compound & space group & method & remark & result \\
\hline
titanium cobalt germanide (TiCoGe) & P-62m & PET-OMat-S (machine-learned potential) & - & volume of the conventional unit cell 123.9 Å³; number of formula units Z 3 \\
Rb$_4$Pd$_2$SeS$_3$ & Cm & PBEsol & - & volume of the conventional unit cell 527.3 Å³; number of atoms in the cell 20 \\
SrAgAs & P21/m & r2SCAN & - & unit cell volume 429.3 Å³; number of atoms in the cell 18 \\
B2 AuGd & - & LDA & - & cell volume V 44.60 Å³; number of formula units Z 1; volume per atom 22.30 Å³ \\
intermetallic Zr$_3$Co$_4$Ga$_2$ & C2/m & r2SCAN & - & cell volume (18 atoms) 280.3 Å³ \\
CaNiSi$_4$O$_{10}$ & P2 & r²SCAN+U & - & conventional cell volume 816.0 Å³; number of atoms in the cell 64; volume per atom 12.75 Å³ \\
palladium silver germanide (Pd$_7$AgGe$_2$) & I4/mmm & r2SCAN & - & volume of the unit cell 320.2 Å³; number of atoms in the cell 20; volume per atom 16.01 Å³ \\
Ga$_4$Sb$_3$P & P-43m & mBEEF & - & conventional cell volume (8 atoms) 211.0 Å³; volume per atom 26.38 Å³ \\
montroydite (mercury oxide) & - & rev-vdW-DF2 & doubtful: two programs disagree under rev-vdW-DF2 & unit-cell volume (Z = 4) 133.3 Å³; volume per atom 16.66 Å³ \\
α-beryllia & - & BLYP & - & unit-cell volume 28.48 Å³; number of formula units Z 2 \\
L12 TiCo3 & Pm-3m & r2SCAN & - & unit cell volume (Z = 1) 46.08 Å³; volume per atom 11.52 Å³ \\
W4AlGeC2 & P-6m2 & PBEsol & - & volume of the conventional unit cell (8 atoms) 105.1 Å³; volume per atom 13.14 Å³ \\
Si$_2$GeN$_4$ & Imma & PET-MAD-S 1.6 (machine-learned potential) & - & unit cell volume 245.4 Å³; number of atoms in the cell 28; volume per atom 8.763 Å³ \\
intermetallic Ni$_3$Hg$_2$Ga$_2$ & I4/mmm & r2SCAN & - & unit cell volume (Z = 2) 201.7 Å³; volume per atom 14.41 Å³ \\
NiAs-type scandium monotelluride & - & MS-B86bl & - & unit-cell volume (4 atoms) 103.4 Å³ \\
NbWAl & P-6m2 & r2SCAN & - & unit cell volume (3 atoms) 50.18 Å³ \\